First-principles data

Compound	Space group	System	Theory	Remark	Result
Cs3NbCl8	P63mc	-	r²SCAN+rVV10	-	bulk modulus 14 GPa
K5Ni2O4F	I4/mmm	-	r²SCAN+U	-	largest atomic magnetic moment 1.36 μB; magnetic polarization J 0.00 T; E(lowest non-FM order) − E(FM) -6 meV per magnetic atom
SrNiF₄	I4/mcm, no. 140	-	r²SCAN+U shifted to the HSE06 gap	-	refractive index n (λ → ∞) 1.50; optical permittivity ε_opt 2.26; refractive index n (λ = 589 nm) 1.51; static electronic birefringence 0.013; birefringence at 589 nm 0.013; constringence 72
CaScMg₂Au₄	R3̄m, no. 166	-	r²SCAN	-	closest Sc–Au contact distance 2.77 Å; closest Mg–Au contact distance 2.83 Å; closest Ca–Au contact distance 3.00 Å
AgInZrS₄	Imma, no. 74	n-type carriers	HSE06+SOC	-	peak thermoelectric power factor per relaxation time at 300 K for a thermopower magnitude of 100 μV/K or more 2.5 ×10¹⁰ W/(m K² s); peak thermoelectric power factor per relaxation time at 600 K for a thermopower magnitude of 100 μV/K or more 7.1 ×10¹⁰ W/(m K² s)
Al5P4Sb	Cm	(010) surface, 5.9 Å film	EV93	-	surface electron affinity (EA) 4.7 eV
MnTi₄Se₈	F4̄3m, no. 216	-	r²SCAN	-	site-resolved magnetic moment (Mn) 4.16 μB; site-resolved magnetic moment (Ti) 0.51 μB
K₂CdPdO₄	P2/m, no. 10	-	r²SCAN	-	VB1–VB2 splitting 0.96 eV
FeCu₄Al₅	P4/mmm, no. 123	-	r²SCAN	-	free-carrier plasma frequency 5.03 eV; rms band velocity at the Fermi level 8.01 ×10⁵ m/s; resistivity–mean free path product (ρλ) 17.1 ×10⁻¹⁶ Ω m²; minimum plasma energy ħω_p 2.78 eV; ω_p,max 5.83 eV; resistivity × MFP along the best axis 13.3 ×10⁻¹⁶ Ω m²
Ca₂TiIr₄Si₃	P4̄m2, no. 115	-	r²SCAN	-	ρλ figure of merit along the worst transport axis 49.8 ×10⁻¹⁶ Ω m²
BaCr₃(BO₃)₄	R32, no. 155	-	r²SCAN+U	-	per-atom electron population of the occupied O(2p) states 5.0; DOS-weighted average of E − E_F over occupied O 2p states -3.63 eV
Mn₂ZnGa	P4/mmm, no. 123	-	r²SCAN	-	elastic stiffness C11 160 GPa; elastic stiffness C12 35.3 GPa; elastic stiffness C13 75.5 GPa; elastic stiffness C33 120 GPa; elastic stiffness C44 84.8 GPa; elastic stiffness C66 66.9 GPa
Sr2MgPuO6	P21/c	-	r²SCAN+U	-	volume per atom 14 Å³ per atom
Mg6Pd10Ag	P-31m	-	r²SCAN	-	spectral width of the hyperbolic regime 0.00 eV; average interband ε₂ between 800 and 2500 nm 34
SrCu₂Ga	R3̄m, no. 166	(0001) surface	r²SCAN	-	vacuum work function 2.5 eV
HfRh/Ge(001) metal-semiconductor junction	-	-	r²SCAN	-	specific interfacial energy 0.49 J/m^2
Ba₂N₂Te	C2/c, no. 15	-	HSE06	-	magnitude of the largest N magnetic moment within atomic spheres 0.26 μB
SrTiO₃ glass	-	Cl_{O}, site-averaged, E_F at the VBM, chemical potentials referenced to molecular Cl₂ and O₂	HSE06	this method failed its lab check; a learned potential made the glass	ΔE_f (charge state +1) -1.34 eV; ΔE_f (charge state 0) 2.55 eV
Ba₂RuAlO₆	Fm3̄m, no. 225	+4.5% [110]/[001] shear strain	PBEsol	not the ground state	mean density of states in a window of roughly ±0.2 eV centred on E_F 0.252 states/eV per atom; DOS spin polarization near E_F 41.09 %; maximum local spin moment 1.456 μB; strain energy 9.487 meV atom⁻¹; τ_shear 5.586 GPa
Pnma LaGaO3(100) on F-43m AlAs(110)	-	-	r²SCAN+rVV10 with HSE06 band edges	-	VBM of the film relative to the substrate -3.86 eV; CBM of the film relative to the substrate -0.334 eV
VRh6Al	P4/mmm	-	r²SCAN	-	reflectance at a wavelength of 450 nm 74 %; reflectance at a wavelength of 550 nm 75 %; reflectance at a wavelength of 633 nm 74 %; reflectance at a wavelength of 650 nm 75 %
C20H10F2N2O2	P21/c	-	r²SCAN+rVV10	-	E_hull 248 meV atom⁻¹; cohesion energy 5.63 eV per atom; mass per unit volume 1.73 g cm⁻³
YAg₂SbS₄	P2/m, no. 10	p-type carriers	r²SCAN+SOC	The undoped crystal's own electrons and holes change the coefficient by 10 μV/K or more up to 10¹⁸ per cm³ at 600 K and up to 10¹⁹ at 900 K, and the second set's often at heavier doping and lower temperature too. Those values hang on the gap, and on giving electrons and holes the same relaxation time. r2SCAN usually makes a gap too narrow. HSE06 gives these bands a gap of 0.79 eV	Seebeck coefficient α for a doping density of 1e+18/cm³ at 300 K 379 μV/K; Seebeck coefficient α for a doping density of 1e+19/cm³ at 300 K 198 μV/K; Seebeck coefficient α for a doping density of 1e+20/cm³ at 300 K 115 μV/K; Seebeck coefficient α for a doping density of 1e+21/cm³ at 300 K 46 μV/K
Sr₃Zn₂Al₉	Immm, no. 71	-	r²SCAN	-	interband part of Im ε(ω) at a photon energy of 3 eV 17; interband part of Im ε(ω) at a photon energy of 5 eV 3.8